{"formula": "Nb2CIn MAX phase", "sg": "P63/mmc", "xc": "vdW-DF-cx", "unit cell volume [Å³]": 124.2, "number of formula units Z": 2}
{"formula": "scandium yttrium aluminum oxide (ScYAl2O6)", "sg": "I-42m", "xc": "r2SCAN", "conventional cell volume [Å³]": 193.7, "number of formula units Z": 2, "volume per atom [Å³]": 9.685}
{"formula": "HfNb2CN2", "sg": "P3m1", "xc": "r2SCAN", "volume of the unit cell [Å³]": 67.27, "number of atoms in the cell": 6}
{"formula": "titanium molybdenum antimonide (TiMo2Sb)", "sg": "P4_2/mmc", "xc": "SevenNet-0 (machine-learned potential)", "unit cell volume (Z = 2) [Å³]": 133.1}
{"formula": "L21 Co2MnGa", "xc": "PBEsol", "unit cell volume [Å³]": 178.7, "number of atoms in the cell": 16}
{"formula": "GdHO (gadolinium oxyhydride)", "sg": "F-43m", "xc": "r2SCAN", "volume of the conventional unit cell (12 atoms) [Å³]": 154.6, "volume per atom [Å³]": 12.88}
{"formula": "Mg4AsF5", "sg": "P31m", "xc": "PBEsol", "remark": "doubtful: the cell's symmetry or starting geometry may have kept it from a lower structure", "volume of the conventional unit cell [Å³]": 160.0, "number of atoms in the cell": 10}
{"formula": "indium aluminum phosphide (In3AlP4)", "sg": "R-3m", "xc": "r2SCAN+D4", "cell volume V (hexagonal axes) [Å³]": 463.9, "number of formula units Z": 3, "volume per atom [Å³]": 19.33}
{"formula": "calcium palladium oxide (Ca2PdO4)", "sg": "Cmmm", "xc": "r2SCAN", "cell volume V (14 atoms) [Å³]": 199.8, "volume per atom [Å³]": 14.27}
{"formula": "Li2B4O7 (dilithium tetraborate)", "sg": "I4_1cd", "xc": "r2SCAN", "cell volume V [Å³]": 933.9, "number of formula units Z": 8, "volume per atom [Å³]": 8.980}
{"formula": "FeMg2", "sg": "Cmcm", "xc": "r2SCAN", "unit cell volume [Å³]": 211.6, "number of atoms in the cell": 12}
{"formula": "Na4Pm3ErS8", "sg": "R-3m", "xc": "r2SCAN", "unit cell volume (hexagonal axes, 48 atoms) [Å³]": 1132, "volume per atom [Å³]": 23.59}
{"formula": "SnB2TiS6", "sg": "R-3", "xc": "HSEsol", "unit cell volume (hexagonal axes) [Å³]": 587.8, "number of formula units Z": 3}
{"formula": "SrMg", "sg": "Pm-3m", "xc": "PBE", "unit cell volume (2 atoms) [Å³]": 74.09}
{"formula": "LiPN2", "sg": "Pna21", "xc": "r2SCAN", "unit-cell volume [Å³]": 148.6, "number of formula units Z": 4}
{"formula": "KGeO6I", "sg": "P312", "xc": "optB86b-vdW", "unit cell volume (Z = 1) [Å³]": 133.8}